{"formula": "KBa2HfTaO7", "sg": "P4/mmm", "xc": "a learned potential, on slabs that it relaxed and DFT didn't", "Wulff-averaged surface energy from slabs optimized by a machine learning interatomic potential without DFT relaxation [J/m2]": 0.76, "area fraction of the dominant facet family in the Wulff shape (MLIP-relaxed slabs, no DFT relaxation) [%]": 56, "equilibrium crystal shape (ECS) flatness (slabs relaxed by ML potential, not DFT)": 2.53, "Wulff shape elongation (MLIP-relaxed slabs, no DFT relaxation)": 1, "Wulff shape sphericity (MLIP-relaxed slabs, no DFT relaxation)": 0.77}